First-principles data

orthorhombic Mn₃Ni₂O₈ in Pmn2₁ by r2SCAN+U => lowest optical vibration at Γ 64 cm⁻¹
monoclinic CuCaGe₂O₆ in C2/c by r2SCAN+U => lowest optical vibration at Γ 87 cm⁻¹
orthorhombic FeLa₃O₆ in Cmc2₁ by r2SCAN+U => lowest optical vibration at Γ 67 cm⁻¹
LiMnVF6 in P321 by r2SCAN+U => lowest optical vibration at Γ 92 cm⁻¹